First-principles data

K3Ce3US8 in R-3m, #166
functional: r2SCAN+rVV10
magnetic moment: 5.00 μB/formula unit

CrV5O12 in C2, #5
functional: r2SCAN+U
total spin moment: 7.00 μB/formula unit

(PCl3)(POCl2F) in P-1, #2
functional: r2SCAN+D4
net magnetic moment per formula unit: 0.00 μB

BaSrTiF6 in C2/m, #12
functional: r2SCAN+U
total magnetic moment: 0.00 μB per formula unit

NaFe2O3 in P-3m1, #164
functional: r²SCAN
remark: not the ground state
magnetic moment: 9.0 μB per formula unit

LiSrTeF in P4/nmm, #129
functional: r²SCAN
total magnetic moment: 0.00 μB/formula unit

SrLa2Y9Zn2S10 in P4/nmm
functional: r²SCAN
magnetic moment per formula unit: 0.00 μB

C16H16CuN2S4 in P21/c, #14
functional: r2SCAN+rVV10
magnetic moment: 1.00 μB per formula unit